[r²SCAN] HfNb3Mn8 (space group Cm, monoclinic): DOS(E_F) = 0.77 per eV per atom